Computed values

| Compound | Symmetry | System | Functional | Remark | Result |
|---|---|---|---|---|---|
| PdSi in contact with Si (001), with segregated Ba | - | - | r2SCAN with HSE06 band edges | this method failed its lab check | n-SBH 0.43 eV; p-SBH 0.69 eV |
| PtWTa2Se8 | P3m1 | - | LDA | - | density of states within about 0.4 eV of the Fermi energy 0.537 states/eV per atom |
| GaCuLa2Se5 | Cmc21 | - | r2SCAN+rVV10 | - | splitting of the top two valence bands 0.00 eV |
| MoNbSi4 | P2 | - | r2SCAN | - | stiffness coefficient c46 1.0 GPa |
| Hf7TiMo2Ir6 | C2 | - | r2SCAN | - | ΔE_f -0.90 eV atom⁻¹ |
| NpAgSrTe3 | P21/m | 237Np Mössbauer spectrum | r2SCAN+rVV10 | - | Np isomer shift δ (vs. NpAl2) 25 mm/s |
| Cr2SnV3P6O24 | P1 | - | r2SCAN+U | - | Fermi-level DOS including spin-orbit effects 0.27 per eV per atom |
| Cs2UO14N4 | P21/c | - | r2SCAN+rVV10 | - | density ρ 4.12 g/cc; energy above the convex hull of competing phases -7 meV/atom; cohesive energy 4.46 eV atom⁻¹ |
| GaPtCuO4 | Imma | n-type conduction | HSE06 with spin–orbit coupling | - | Seebeck coefficient (1e+18 cm⁻³ doping, 900 K) -622 uV/K; Seebeck coefficient (1e+19 cm⁻³ doping, 900 K) -427 uV/K; Seebeck coefficient (1e+20 cm⁻³ doping, 900 K) -250 uV/K; Seebeck coefficient (1e+21 cm⁻³ doping, 900 K) -137 uV/K |
| Cu2Mg2Sr3As4 | P-3m1 | interstitial H (H_i) | r2SCAN with HSE06 band edges | - | E(0/-) - E_VBM 0.02 eV; E_CBM - E(0/-) 0.98 eV |
| Ca2GeSe4 | Ama2 | - | r2SCAN+rVV10 | - | effective electron mass in the c direction 0.39 mₑ; a-axis electron effective mass 0.46 mₑ; electron effective mass m_e* along the b direction 0.55 mₑ |
| NbHfO4 | I41md | (100)-oriented surface, outermost layer O, subsurface HfNbO2, from the bulk band edges | r2SCAN | - | surface electron affinity χ 3.84 eV |
| NbTaZr2O8F2 | P2 | - | r2SCAN+D3(BJ)-ATM | - | calculated minimum direct band gap 3.735 eV |
| AgAlCr4S8 | F-43m | - | r2SCAN | - | mean-field ordering temperature 257 K; Θ_CW 219 K; bandwidth of the spin-wave dispersion 61 meV; spin-wave velocity v_sw (maximum) 2.5 km s⁻¹ |
| VNaK2Br6 | Fm-3m | - | r2SCAN+U+rVV10 | - | separation of the two highest valence bands in the VBM spin channel 0.01 eV |
| Cu3SbTe4 | Fmm2 | - | r2SCAN | - | volume 27.8 Å³ per atom |